Computed values

1. tetragonal BiZnPd₁₄ (space group #123): r²SCAN optical reflectivity R at 450 nm 59 %, optical reflectivity R at 550 nm 64 %, optical reflectivity R at 633 nm 69 %, optical reflectivity R at 650 nm 69 %
2. ScMoB2 (space group Pmc21): r²SCAN optical reflectivity R at 450 nm 46 %, optical reflectivity R at 550 nm 44 %, optical reflectivity R at 633 nm 50 %, optical reflectivity R at 650 nm 51 %
3. MgTiZn6 (space group P4/mmm): r²SCAN optical reflectivity R at 450 nm 61 %, optical reflectivity R at 550 nm 60 %, optical reflectivity R at 633 nm 56 %, optical reflectivity R at 650 nm 56 %
4. tetragonal Ni₉NbSc₂ (space group #123): r²SCAN optical reflectivity R at 450 nm 62 %, optical reflectivity R at 550 nm 63 %, optical reflectivity R at 633 nm 63 %, optical reflectivity R at 650 nm 64 %